| Crystal | Space group | Functional | Result |
|---|---|---|---|
| BiTi$_2$Sb$_3$ | Fmm2, #42 | PBEsol+DMFT | Sommerfeld coefficient γ 4.656 mJ/(mol K²) |
| Sn$_3$MnBa$_4$O$_{12}$ | Im$\bar{3}$m, #229 | r²SCAN+U | C$_V$ at 50 K 72 J/(mol K); C$_V$ at 100 K 198 J/(mol K); C$_V$ at 200 K 346 J/(mol K); C$_V$ at 298 K 412 J/(mol K); C$_V$ at 600 K 472 J/(mol K); C$_V$ at 1000 K 488 J/(mol K) |
| LiNiRhSc | F$\bar{4}$3m, #216 | PBEsol+DMFT | Sommerfeld coefficient γ 3.756 mJ/(mol K²) |
| Pd$_2$ScY | P4/mmm, #123 | r2SCAN | E_above_hull 29 meV per atom; E$_{coh}$ 4.97 eV per atom; D(E$_F$) 0.59 per eV per atom; γ$_{bare}$ 5.60 mJ/(mol K²); volumetric mass density 7.34 g/cc |
| GaNi$_{12}$As$_3$ | P4/mmm, #123 | r2SCAN | E_above_hull 48 meV per atom; E$_{coh}$ 4.38 eV per atom; D(E$_F$) 0.60 per eV per atom; γ$_{bare}$ 22.7 mJ/(mol K²); volumetric mass density 9.30 g/cc |
| Ba4Mn3O10 | Cmce | r²SCAN+U | C$_V$ at 50 K 68 J/(mol K); C$_V$ at 100 K 155 J/(mol K); C$_V$ at 200 K 275 J/(mol K); C$_V$ at 298 K 338 J/(mol K); C$_V$ at 600 K 398 J/(mol K); C$_V$ at 1000 K 415 J/(mol K) |
| Sn$_2$ZnAuCa$_2$ | P$\bar{6}$m2, #187 | r2SCAN | E_above_hull 60 meV per atom; E$_{coh}$ 3.23 eV per atom; D(E$_F$) 0.49 per eV per atom; γ$_{bare}$ 6.90 mJ/(mol K²); volumetric mass density 6.44 g/cc; energy of formation including the spin-orbit interaction -0.643 eV per atom |
| YbFrTe$_2$ | R$\bar{3}$m, #166 | r²SCAN+rVV10 | E_above_hull 45 meV per atom; D(E$_F$) 0.99 per eV per atom; γ$_{bare}$ 9.32 mJ/(mol K²); volumetric mass density 6.84 g/cc; energy of formation including the spin-orbit interaction -1.457 eV per atom |
| TaHfCrO$_6$ | P4$_2$nm, #102 | r²SCAN+U | entropy of lattice vibrations at 50 K 9.9 J/(mol K); entropy of lattice vibrations at 100 K 37.8 J/(mol K); entropy of lattice vibrations at 200 K 102.6 J/(mol K); entropy of lattice vibrations at 298 K 162.0 J/(mol K); entropy of lattice vibrations at 600 K 295.2 J/(mol K); entropy of lattice vibrations at 1000 K 404.1 J/(mol K) |
| Hf$_6$BSb$_2$ | P$\bar{6}$2m, #189 | r2SCAN | E_above_hull 0.0 meV per atom; E$_{coh}$ 6.07 eV per atom; D(E$_F$) 0.27 per eV per atom; γ$_{bare}$ 5.67 mJ/(mol K²); volumetric mass density 12.41 g/cc; energy of formation including the spin-orbit interaction -0.573 eV per atom |
| Mg4Pd9Al24 | P-1 | r2SCAN | E_above_hull 3 meV per atom; E$_{coh}$ 4.02 eV per atom; D(E$_F$) 0.23 per eV per atom; γ$_{bare}$ 20.4 mJ/(mol K²); volumetric mass density 4.58 g/cc |
| Ni$_3$Te$_4$Se$_2$ | C2/m, #12 | r2SCAN | E_above_hull 27 meV per atom; E$_{coh}$ 3.35 eV per atom; D(E$_F$) 0.52 per eV per atom; γ$_{bare}$ 10.98 mJ/(mol K²); volumetric mass density 7.39 g/cc; energy of formation including the spin-orbit interaction -0.229 eV per atom |